First-principles data

Task: estimate the GGA-PBEsol result for neutral antisite Hf on the Zr sublattice (Hf_Zr) (site 1 of 5) in HfZn3Zr12 (#123) (32 atoms per supercell, pure elements as reference).
Answer: formation energy 0.00 eV

Task: estimate the r²SCAN+U result for a neutral Sr vacancy in alpha-Sr2VO4 (I4/mmm) (Sr-rich).
Answer: formation energy 5.24 eV

Q: What does r²SCAN give for a neutral vacancy on the Ir sublattice (V_Ir) in Ir2Mg3RhSn3 (#189) (27 atoms per supercell, pure elements as reference)?
A: The formation energy is 1.41 eV.

Task: estimate the r²SCAN result for a neutral vacancy on the C sublattice (V_C) in C6NbTa5 (#12) (in the carbon-rich limit).
Answer: formation energy 0.45 eV

Task: estimate the vdW-DF2 result for neutral antisite Co on the La sublattice (Co_La) in CoLaNi (#187) (24 atoms per supercell, pure elements as reference) (remark: doubtful: it includes the strain energy of another functional's geometry).
Answer: formation energy 2.90 eV

Q: What does HSE give for neutral antisite Se on the Te sublattice (Se_Te) (next to 3 Hg and 1 Zn) in Hg3Se2Te4Zn3 (#8) (36 atoms per supercell, pure elements as reference) (remark: doubtful: it includes the strain energy of another functional's geometry)?
A: The formation energy is -0.24 eV.

Q: What does r²SCAN give for a neutral vacancy on the P sublattice (V_P) (next to 2 Al and 2 In) in Al2In2N3P (#6) (32 atoms per supercell, pure elements as reference)?
A: The formation energy is 1.02 eV.

Q: What does r²SCAN give for a neutral vacancy on the La sublattice (V_La) in La2S5Zr (#62) (in the lanthanum-rich limit)?
A: The formation energy is 8.09 eV.

Task: estimate the PET-OMat-S (machine-learned potential) result for neutral antisite Co on the Sc sublattice (Co_Sc) in AuCo4Sc (#216) (24 atoms per supercell, pure elements as reference).
Answer: formation energy 2.51 eV

Q: What does PET-OMAD-S (machine-learned potential) give for a neutral vacancy on the Ge sublattice (V_Ge) in Ag2GeHgS2Te2 (#42) (32 atoms per supercell, pure elements as reference)?
A: The formation energy is 2.00 eV.

Task: estimate the DFT-LDA result for neutral antisite Cd on the Mg sublattice (Cd_Mg) in Cd2Mg2S3Se (#65) (32 atoms per supercell, pure elements as reference) (remark: doubtful: it includes the strain energy of another functional's geometry).
Answer: formation energy 1.72 eV

Task: estimate the HSE result for a neutral vacancy on the S sublattice (V_S) (next to 2 Cd and 2 Ga) in AgCd2GaS2Se2 (#6) (32 atoms per supercell, pure elements as reference) (remark: doubtful: it includes the strain energy of another functional's geometry).
Answer: formation energy 3.63 eV

Q: What does r²SCAN give for a neutral vacancy on the O sublattice (V_O) in orthorhombic LaO3Sc (#62) (4c site (0.47, 0.25, 0.6), under O-rich conditions)?
A: The formation energy is 6.89 eV.

Q: What does PET-MAD-S 1.6+D3(BJ) (machine-learned potential) give for neutral He at an interstitial site (He_i) in LuS3Y (#63) (30 atoms per supercell, pure elements as reference)?
A: The formation energy is 1.42 eV.

Task: estimate the optB88-vdW result for a neutral vacancy on the C sublattice (V_C) in CIn2Ni6 (#225) (36 atoms per supercell, pure elements as reference) (remark: doubtful: it includes the strain energy of another functional's geometry).
Answer: formation energy 0.09 eV

Task: estimate the HSE result for a neutral vacancy on the Mg sublattice (V_Mg) in CaGeMg (#157) (27 atoms per supercell, pure elements as reference) (remark: doubtful: it includes the strain energy of another functional's geometry).
Answer: formation energy 1.92 eV

Task: estimate the r²SCAN+D3(BJ)-ATM result for neutral antisite La on the Rh sublattice (La_Rh) in LaNRhSi (#129) (32 atoms per supercell, pure elements as reference).
Answer: formation energy 5.93 eV

Q: What does OFR2 give for a neutral As vacancy in Mg4Rh7As6 (Im-3m) (34-atom cell, from the pure elements) (remark: doubtful: it includes the strain energy of another functional's geometry)?
A: The formation energy is 2.11 eV.

Q: What does PET-MAD-S 1.6 (machine-learned potential) give for a neutral vacancy on the B sublattice (V_B) in B2Ba2CaPt7 (#12) (36 atoms per supercell, pure elements as reference)?
A: The formation energy is 1.17 eV.

Task: estimate the MACE-MPA-0 (machine-learned potential) result for a neutral vacancy on the Ge sublattice (V_Ge) (next to 2 Ge and 2 Si) in Ge2Si3Sn (#1) (48 atoms per supercell, pure elements as reference) (remark: doubtful: a label or description may not fit the structure that was computed).
Answer: formation energy 0.68 eV

Task: estimate the PET-OMat-S (machine-learned potential) result for a neutral Ti-on-In antisite in Ti2Ir2In (P4/mbm) (30-atom cell, from the pure elements).
Answer: formation energy -0.10 eV

Task: estimate the GGA-PBEsol result for neutral antisite Ti on the Pd sublattice (Ti_Pd) in PdRh2Ti (#123) (32 atoms per supercell, pure elements as reference).
Answer: formation energy -0.60 eV

Q: What does r²SCAN+rVV10 give for a neutral vacancy on the O sublattice (V_O) (next to 1 Nb and 2 Ni) in NbNiO4 (#109) (36 atoms per supercell, pure elements as reference)?
A: The formation energy is 1.62 eV.

Q: What does r²SCAN give for a neutral vacancy on the Si sublattice (V_Si) in FeSc2Si2 (#12) (Wyckoff 4i, x = 0.36, y = 0, z = 0.43, silicon-rich growth)?
A: The formation energy is 3.27 eV.